According to r2SCAN, hexagonal GaMnNi in #194 has a magnetic moment per atom of 1.3 μB per atom. According to r²SCAN+rVV10, IrTe$_{3}$Y$_{4}$ in #65 has a volume per atom of 28 Å³ per atom. At the r²SCAN with HSE06 band edges level, N on As's site in TaRuAs in F-43m (remark: further charges may be stable) shows a number of unpaired electrons in the +2 charge state of 2, a number of unpaired electrons in the 0 charge state of 0.00, a number of unpaired electrons in the -1 charge state of 1, a number of unpaired electrons in the -2 charge state of 0.00, a number of unpaired electrons in the -3 charge state of 1 and a number of unpaired electrons in the -4 charge state of 0.00. At the r2SCAN level, Zr3CN2 in Immm shows a relative change in cell parameter a (%) for a relative volume change of 1% of 0.33, a percentage b-axis strain at 1% volumetric strain of 0.32 and a percent change in lattice parameter c per 1% change in volume of 0.34. According to r²SCAN+rVV10, a Ge (110)/SrH$_{2}$ (100) junction has an interfacial work of separation of 1.24 J/m^2, a shortest film–substrate distance of 1.60 Å and an interface dipole potential of 0.26 eV. According to r²SCAN+rVV10, a CaAgAs (0001)/Cu$_{3}$AsS$_{4}$ (010) junction has an interfacial work of separation of 1.03 J/m^2, a shortest film–substrate distance of 2.39 Å and an interface dipole potential of -2.43 eV. According to r²SCAN+rVV10, CrPSSe$_{3}$ in #12 has an effective mass of holes in the b direction of 0.61 m0, a hole effective mass perpendicular to the bc plane of 1.1 m0 and a m*$_{h}$,∥c of 30 m0. At the r2SCAN level, CuPtY in #63 shows a CIELAB lightness L* of 75, a CIE a* of 2, a colour coordinate b* of 1 and a metric chroma C*$_{ab}$ of 2. According to r²SCAN+rVV10, Br$_{6}$CaLi$_{2}$Pb in #146 has a density-of-states mass of conduction electrons of 1.1 m0, an effective density of states in the conduction band at 300 K of 2.8e+19 cm⁻³, an energy of the next conduction band above the lowest one of 0.59 eV, an effective mass of a hole (m*$_{h}$) of 2.2 m0, a density-of-states mass m$_{d}$* for holes of 5.9 m0 and an effective valence band density of states (300 K) of 3.6e+20 cm⁻³. According to r2SCAN, B$_{2}$Mg$_{3}$O$_{8}$Pt in #12 (at 300 K) has a 100 × F$_{cubic}$/F$_{harmonic}$ at classical thermal displacements of 12, a % of heat-carrying phonon scattering from 4ph processes of 5 and a percent of lattice heat conduction due to interband phonon tunneling of 1. At the HSE06 + spin-orbit coupling level, CuNb$_{3}$O$_{8}$ in #14 shows an intrinsic Seebeck coefficient along the direction of highest electrical conductivity at 900 K of -542 uV/K. At the r2SCAN level, dmitryivanovite (Al$_{2}$CaO$_{4}$) (at 300 K) shows a 100 × F$_{cubic}$/F$_{harmonic}$ at classical thermal displacements of 15, a % of heat-carrying phonon scattering from 4ph processes of 15 and a percent of lattice heat conduction due to interband phonon tunneling of 32. At the r2SCAN level, PPrS in #62 shows a bulk-to-shear modulus ratio of 1.64, a compressional wave velocity of 5.32 km s⁻¹, a sound velocity v$_{T}$ (shear mode) of 3.08 km s⁻¹, an average sound velocity of 3.42 km s⁻¹, a Debye temperature of 360 K and a κ$_{L}$,min of 0.80 W/m-K. According to r2SCAN, a neutral vacancy on the In sublattice in monoclinic InNbO$_{4}$ (In-rich) has a defect formation energy of 8.9 eV. According to r²SCAN + spin-orbit coupling, CoCs$_{2}$MnS$_{4}$ in #70 has a Co orbital moment for magnetization along the b axis of 0.061 Bohr magnetons, a Mn orbital moment for magnetization along the b axis of 0.010 Bohr magnetons, a Co orbital magnetic moment (spin quantization axis along c) of 0.061 Bohr magnetons and a Mn orbital magnetic moment (spin quantization axis along c) of 0.010 Bohr magnetons. At the vdW-DF-cx level, PtRu in #123 (+6.75% shear strain between [100] and [001]) shows a lowest zone-centre optic mode frequency (negative when imaginary) of 128.0 1/cm. At the HSE06 level, N at the O position in BiMgO$_{5}$V in #14 (site 4e at 0.3 0.57 0.83) shows a (+2/0) thermodynamic transition level above the valence band edge of 1.26 eV, a (+2/0) thermodynamic transition level below the conduction band edge of 3.14 eV, a (0/-1) thermodynamic transition level above the valence band edge of 1.69 eV and a (0/-1) thermodynamic transition level below the conduction band edge of 2.71 eV. According to BLYP, ordered Ga$_{0.75}$Al$_{0.25}$P$_{0.5}$Sb$_{0.5}$ in #35 (+4.5% uniaxial strain along [001]) has a volume per atom of 28 Å³ per atom. At the r2SCAN level, ordered GeSe$_{0.25}$S$_{0.75}$ in #2 shows a shear modulus of 18 GPa and an E of 42 GPa. At the r2SCAN level, Co$_{4}$Ga$_{3}$Mg in #166 shows a volume per atom of 12 Å³ per atom. According to r2SCAN, Ge$_{2}$Lu$_{2}$O$_{7}$ in #92 has a Fröhlich α (electrons) of 1.85, an electron polaron stabilization energy of 118 meV, an effective mass of the electron polaron of 0.59 m0, a hole Fröhlich parameter α$_{h}$ of 7.92 and an average LO phonon energy of 62 meV. At the rigid-ion Morse (force field) level, O$_{9}$Sc$_{4}$Sr$_{3}$ in #146 (remark: doubtful) shows a volume per atom of 14 Å³ per atom. According to r²SCAN+rVV10 with HSE06 band edges, AgAlS$_{2}$ (101) with a CuAu$_{3}$ (110) overlayer (remark: this method failed a lab check: a barrier's change between two metals on one substrate) has an n-type SBH of 1.61 eV and a p-type SBH of 1.58 eV. According to PBEsol + spin-orbit coupling, 1T-SiTe2 in P-3m1 has an intraband plasma frequency Ω$_{p}$ of 3.8 eV, an rms Fermi velocity √⟨v_F²⟩ of 0.57 ×10⁶ m/s, a ħω_ln of 8.5 meV, a λ-weighted rms phonon frequency √⟨ω²⟩ of 14 meV, an Eliashberg function moment 2∫ω α²F(ω) dω of 160 meV² and a phonon energy at which the cumulative electron-phonon coupling λ(ω) reaches half its total of 9.5 meV. According to PBEsol, wurtzite-derived Mg$_{2}$N$_{3}$Sb has a volume per atom of 14 Å³ per atom. According to r2SCAN, Sn at the Ti position (site 3 of 3) in Se$_{3}$Ti$_{2}$ in #148 (6.25% Sn) has an electronic DOS in a window of about ±0.4 eV centered on the Fermi energy of 0.632 states/eV per atom. At the r2SCAN level, BaCu$_{2}$Rh in #160 shows a calculated energy band gap of 0.0 eV. According to r2SCAN, SrAl4O7 in C2/c has a shear modulus of 53 GPa and an E of 137 GPa. According to HISS, PdAuAgIn in I-4m2 has a lowest zone-centre optic mode frequency (negative when imaginary) of 87.57 1/cm. According to r2SCAN, alpha-Ni$_{2}$P$_{2}$Th has a volume per atom of 16 Å³ per atom. According to r²SCAN shifted to the HSE06 gap, ISW in #216 has a long-wavelength index of refraction of 2.96, a high-frequency dielectric constant ε$_{∞}$ of 8.74, a n(589 nm) of 3.35, an E$_{onset}$ (direct absorption, α = 1/μm) of 2.25 eV, a calculated absorption onset energy minus bandgap of 0.34 eV and an E$_{onset}$ (direct absorption, α = 10/μm) of 2.54 eV. According to r2SCAN, NbRu$_{2}$Zn in #225 has a shear modulus of 87.9 GPa, an E of 235 GPa, a Poisson's ratio of 0.33, a density ρ of 10.3 g/cm³, a hydrostatic bulk modulus of 236 GPa and a universal anisotropy index (5G_V/G$_{R}$ + K$_{V}$/K$_{R}$ − 6) of 0.43.